Computed values

ZrTa3N6 (P2_1/m, no. 11), (10-2) slab by r²SCAN -> work function 3.65 eV
Hf4Ru7As6 (P2_1/m, no. 11) by r²SCAN -> shear modulus 77 GPa, Young's modulus 202 GPa
Rb2VI4Cl2 (C2/m, no. 12) by r2SCAN+U+rVV10 -> mean spins with what they induce (V) 1 μB
CuBO2 (I-42d), holes by HSE06 + spin-orbit coupling (remark: The holes are so heavy that they may hop rather than move in bands, which the calculation assumes) -> highest power factor over relaxation time (300 K) 20 ×10¹⁰ W/(m K² s), highest power factor over relaxation time (600 K) 21 ×10¹⁰ W/(m K² s), highest power factor over relaxation time (900 K) 17 ×10¹⁰ W/(m K² s)
ZrCl2 (P63/mmc) by HSE06+D3 -> frequency of the strongest Raman line in HSE06 273 cm⁻¹, scattering efficiency of the strongest Raman line above 50 cm⁻¹ in HSE06 3775.6 10⁻⁹ per cm and steradian, scattering efficiency of all the Raman lines above 50 cm⁻¹, longitudinal ones aside, in HSE06 5383.4 10⁻⁹ per cm and steradian, share of the strongest Raman line in the spectrum's area, in HSE06 70 %, highest vibration at Γ, without the longitudinal shift, in HSE06 375 cm⁻¹
Hf3Pt2SSe9 (P3m1, no. 156) by LDA -> formation energy -0.99 eV per atom
NaCaPaS4 (Imma, no. 74) by r2SCAN+rVV10 -> hole mass (along a) 1.0 m_e, hole mass (along b) 2.1 m_e, hole mass (along c) 2.7 m_e
Fe3CoSi4 (R3, no. 146) by r²SCAN -> shear modulus 121 GPa, Young's modulus 308 GPa, Poisson ratio 0.27, density 6.52 g/cm³, hydrostatic bulk modulus 224 GPa, universal anisotropy index 0.30